Computed values

Calculations on LaPt2GeSi in P4/nmm with r2SCAN yield a states at the Fermi level of 0.51 per eV per atom.
With r2SCAN, we obtain for ordered RuGe0.2Si0.8 in P4/mmm a states at the Fermi level of 0.14 per eV per atom.
Calculations on MnPd9Bi2 in P4/mmm with r2SCAN yield a states at the Fermi level of 0.23 per eV per atom.
Calculations on Sr4MnFe3O12 in Im-3m with r²SCAN+U yield a states at the Fermi level of 0.16 per eV per atom.
With r2SCAN, we obtain for TiPd7Cu4 in P-3m1 a states at the Fermi level of 0.47 per eV per atom.
Calculations on UCoGa5 in P4/mmm with r2SCAN yield a states at the Fermi level of 0.46 per eV per atom.
Calculations on V3CrFe2 in Cmmm with r2SCAN yield a states at the Fermi level of 0.70 per eV per atom.
Calculations on ordered LaRh2Sb0.5As1.5 in P-4m2 with r2SCAN yield a states at the Fermi level of 0.53 per eV per atom.
Calculations on Sr2MgNiSn6 in P-3m1 with r2SCAN yield a states at the Fermi level of 0.55 per eV per atom.
Calculations on MgZr2Zn6 in P6/mmm with r2SCAN yield a states at the Fermi level of 0.35 per eV per atom.
Calculations on Fe2MnSb in Fm-3m with r2SCAN yield a states at the Fermi level of 0.67 per eV per atom.
With r2SCAN, we obtain for Pa2O2Se in P-3m1 a states at the Fermi level of 0.71 per eV per atom.
With r2SCAN, we obtain for Sc3HfZn4 in P4/mmm a states at the Fermi level of 0.79 per eV per atom.